First-principles data

| Compound | Space group | Method | Remark | Result |
|---|---|---|---|---|
| Sr2HgSn | P4/mmm | r2SCAN+rVV10 | - | unit-cell volume 127.1 Å³; number of atoms in the cell 4 |
| BaPd2As2 | P4/mmm | GGA-PBE | - | unit cell volume (Z = 1) 113.0 Å³ |
| Cd3ZnTe3Se | R3m | GGA-PBE | - | unit cell volume (hexagonal axes) 787.6 Å³; number of atoms in the cell 24; volume per atom 32.82 Å³ |
| CaZnSi₂N₄ | I4̄ | PET-MAD-S 1.6 (machine-learned potential) | - | volume of the unit cell (Z = 2) 180.0 Å³ |
| Pd₃Au₄Zn₂ intermetallic | Immm | r2SCAN meta-GGA | - | conventional cell volume 290.0 Å³; number of formula units Z 2; volume per atom 16.11 Å³ |
| ReSTe | P63mc | PBE+D3(BJ) | - | volume of the conventional unit cell (Z = 2) 119.0 Å³; volume per atom 19.84 Å³ |
| HfNbCSn | P3̄m1 | r2SCAN meta-GGA | - | cell volume V 132.8 Å³; number of formula units Z 2 |
| hexagonal zinc sulfide | - | GGA-PBEsol | - | unit cell volume 77.00 Å³; number of atoms in the cell 4 |
| BaAg₄Sn₂Sb₂ (barium silver tin antimonide) | I4/mmm | r2SCAN+rVV10 | - | cell volume 443.2 Å³; number of formula units Z 2 |
| FeSBr | Pmn2₁ | r2SCAN+rVV10 | - | unit cell volume 148.5 Å³; number of atoms in the cell 6; volume per atom 24.75 Å³ |
| CaCu₂Si (calcium copper silicide) | P6₃/mmc | r2SCAN+rVV10 | - | unit cell volume 140.2 Å³; number of atoms in the cell 8 |
| Cu₁₆SiB₁₅NSe₃₁ | P1 | r2SCANh | - | unit cell volume 1071 Å³; number of formula units Z 1; volume per atom 16.73 Å³ |
| wurtzite aluminum nitride | - | PET-OMAD-S (machine-learned potential) | - | volume of the conventional unit cell 41.86 Å³; number of atoms in the cell 4 |
| AgSe₂ (silver selenide) | Pa3̄ | r2SCAN meta-GGA | - | cell volume 277.0 Å³; number of atoms in the cell 12 |
| InBi | F-43m | r2SCAN meta-GGA | - | unit cell volume (Z = 4) 308.9 Å³; volume per atom 38.61 Å³ |
| MgZn₅O₆ (magnesium zinc oxide) | C222 | GGA-PBEsol | - | volume of the conventional unit cell (Z = 2) 284.2 Å³ |
| YScGa₂N₄ (yttrium scandium gallium nitride) | Cm | GGA-PBE | - | conventional cell volume 189.7 Å³; number of atoms in the cell 16 |
| gold(I) iodide (AuI) | P4₂/ncm | r2SCAN+rVV10 | - | cell volume V 255.3 Å³; number of atoms in the cell 8 |
| CaBeVN₃ (calcium beryllium vanadium nitride) | Cc | r2SCAN meta-GGA | - | unit cell volume 272.2 Å³; number of atoms in the cell 24 |
| HfV3O6 | R-3 | r2SCAN meta-GGA | - | unit cell volume (hexagonal axes) 711.4 Å³; number of formula units Z 6 |
| Sr₂EuCaMg₂ intermetallic | I4/mmm | r2SCAN meta-GGA | not the ground state | unit-cell volume 955.0 Å³; number of atoms in the cell 24; volume per atom 39.79 Å³ |
| PbSrTiZrO₆ | F4̄3m | GGA-PBEsol | - | cell volume 519.9 Å³; number of formula units Z 4 |
| InSb₅Te₉ | Cm | r2SCAN+D3(BJ) | - | volume of the unit cell 975.7 Å³; number of atoms in the cell 30 |
| Cu₂MnSnTe₄ (copper manganese tin telluride) | I4̄2m | r2SCAN meta-GGA | - | cell volume (16 atoms) 470.1 Å³ |